Calculated properties

- NbFe6Ge6 (P6/mmm): PET-OMat-S (machine-learned potential) conventional cell volume (Z = 1) 176.0 Å³
- In₅AlP₂Sb₄ (P3m1): PET-OMAD-S (machine-learned potential) volume of the unit cell 364.2 Å³, number of atoms in the cell 12, volume per atom 30.35 Å³
- niobium oxide trifluoride (Cmcm): r2SCAN+rVV10 unit cell volume (20 atoms) 256.2 Å³, volume per atom 12.81 Å³
- In2Al3Sb5 (R3m): r2SCAN+D3(BJ) volume of the unit cell (hexagonal axes) 937.2 Å³, number of formula units Z 3, volume per atom 31.24 Å³
- Pt₂Cu₄Al (R3m): DFT (PBEsol) volume of the unit cell (hexagonal axes, 21 atoms) 274.4 Å³
- LiScBr4 (P2/m): r2SCAN+D3(BJ) volume of the unit cell 160.7 Å³, number of atoms in the cell 6
- Co4RhNi (P-6m2): r2SCAN+rVV10 unit cell volume (6 atoms) 67.45 Å³, volume per atom 11.24 Å³
- KAuC₂ (P4₂/mmc): DFT-LDA (remark: doubtful: it relaxed to a cell whose proportions differ from the given one's by over 8%) volume of the conventional unit cell 178.4 Å³, number of formula units Z 2
- InSe (Pnnm): DFT (PBE) unit cell volume (Z = 4) 230.3 Å³, volume per atom 28.79 Å³
- NbMo3 (Immm): LAK cell volume (8 atoms) 135.2 Å³
- Cd₂ZnC₁₀N₄O₈H₁₄Cl₄ (P-1): PBEsol+U unit cell volume (43 atoms) 516.8 Å³
- Sr2BeN2 (I4/mmm): r2SCAN meta-GGA unit cell volume 172.3 Å³, number of formula units Z 2, volume per atom 17.23 Å³